{"compound": "cubic ZnRh2Te4", "space_group": "Fd-3m", "method": "r2SCAN and r2SCAN+rVV10", "electronic permittivity": 18.2, "ionic permittivity": 0.69, "refractive index": 4.27, "birefringence": 0.000, "reflectance below the gap": 0.385, "electronic polarisability [Å³ per formula unit]": 35.4}